Compound; Space group; Functional; Result
L21 SnNi2Sc; -; DFT-r2SCAN; g(E_F) 0.57 per eV per atom
HgCdSSe; R3m, No. 160; r2SCANh; calculated band gap 0.62 eV